Calculated properties

WMoS4 [Amm2], holes
functional: HSE06 with spin–orbit coupling
Seebeck coefficient at 900 K (doping 1e+18 per cm³): 597 μV/K
Seebeck coefficient at 900 K (doping 1e+19 per cm³): 400 μV/K
Seebeck coefficient at 900 K (doping 1e+20 per cm³): 211 μV/K
Seebeck coefficient at 900 K (doping 1e+21 per cm³): 88 μV/K

C$_4$H$_{10}$CaN$_2$O$_{10}$ [C2/c], holes
functional: HSE06 with spin–orbit coupling
remark: The holes are so heavy that they may hop rather than move in bands, which the calculation assumes
Seebeck coefficient at 900 K (doping 1e+18 per cm³): 776 μV/K
Seebeck coefficient at 900 K (doping 1e+19 per cm³): 578 μV/K
Seebeck coefficient at 900 K (doping 1e+20 per cm³): 379 μV/K
Seebeck coefficient at 900 K (doping 1e+21 per cm³): 174 μV/K

Ag2CdSnS4 [Pmn21], holes
functional: r2SCAN with spin–orbit coupling
remark: The undoped crystal's own electrons and holes change the coefficient by 10 μV/K or more up to 10¹⁹ per cm³ at 900 K, and the second set's often at heavier doping and lower temperature too. Those values hang on the gap, and on giving electrons and holes the same relaxation time. r2SCAN usually makes a gap too narrow. HSE06 gives these bands a gap of 1.41 eV
Seebeck coefficient at 900 K (doping 1e+18 per cm³): 102 μV/K
Seebeck coefficient at 900 K (doping 1e+19 per cm³): 492 μV/K
Seebeck coefficient at 900 K (doping 1e+20 per cm³): 314 μV/K
Seebeck coefficient at 900 K (doping 1e+21 per cm³): 155 μV/K

Ca$_2$In$_2$S$_5$ [P$\bar{3}$m1], electron transport
functional: HSE06 with spin–orbit coupling
Seebeck coefficient at 900 K (doping 1e+18 per cm³): -466 μV/K
Seebeck coefficient at 900 K (doping 1e+19 per cm³): -271 μV/K
Seebeck coefficient at 900 K (doping 1e+20 per cm³): -100 μV/K